Crystal; Space group; Method; Result
hexagonal Hf₃Ti₃GeSi₂; P-62m; PET-OMat-S (machine-learned potential); "cell volume V 157.2 Å³; number of formula units Z 1; volume per atom 17.46 Å³"
tetragonal SrPd₂As₂; P4/nmm; DFT (PBEsol); "conventional cell volume 194.6 Å³; number of atoms in the cell 10; volume per atom 19.46 Å³"
titanite-type CaSi₂O₅; C2/c; DFT (PBEsol); "cell volume V 321.9 Å³; number of atoms in the cell 32"
tetragonal NiSi₂; I4/mcm; SevenNet-l3i5 (machine-learned potential); "unit cell volume (Z = 4) 148.6 Å³; volume per atom 12.39 Å³"
tetragonal Na₂MgSbH; P4/mmm; SCAN; "cell volume 95.01 Å³; number of formula units Z 1"
Cr2ZnC; R-3m; MACE-MPA-0 (machine-learned potential); "unit cell volume (hexagonal axes) 134.6 Å³; number of atoms in the cell 12; volume per atom 11.22 Å³"
hexagonal RbF; P6₃/mmc; WC; unit cell volume (4 atoms) 107.6 Å³
TlCu2IBr2; Cmcm; r2SCAN meta-GGA; "volume of the conventional unit cell 691.7 Å³; number of formula units Z 4"
Y3InO; Pm-3m; HSE06 hybrid DFT; "unit-cell volume (5 atoms) 108.1 Å³; volume per atom 21.63 Å³"
tetragonal CaLaCuAl₇; P4mm; r2SCAN meta-GGA; "volume of the conventional unit cell 200.4 Å³; number of atoms in the cell 10"
trigonal MgZnSSe; P3m1; DFT-LDA; unit cell volume (4 atoms) 88.16 Å³
orthorhombic TaNbOs; Amm2; r2SCAN meta-GGA; conventional cell volume (Z = 10) 502.8 Å³